Simulation summary

| formula | space group | functional | cell volume (24 atoms) [Å³] |
|---|---|---|---|
| CmPt2 | Fd-3m | HSE | 457.4 |